DFT results

Crystal & Space group & Theory & Intensity reflection coefficient at 450 nm [%] & Intensity reflection coefficient at 550 nm [%] & Intensity reflection coefficient at 633 nm [%] & Intensity reflection coefficient at 650 nm [%] \\
\hline
Sr2Cu4AuAs3 (strontium copper gold arsenide) & P-4m2, tetragonal & r2SCAN meta-GGA & 38 & 41 & 51 & 49 \\
intermetallic Li2Sn & Cmcm, orthorhombic & r2SCAN meta-GGA & 56 & 60 & 56 & 55 \\